bismuth orthoborate (Pna21); r2SCAN+rVV10; unit cell volume (Z = 4) 236.0 Å³
RuCu5Al4 (P3m1); SevenNet-l3i5 (machine-learned potential); unit cell volume 136.0 Å³; number of formula units Z 1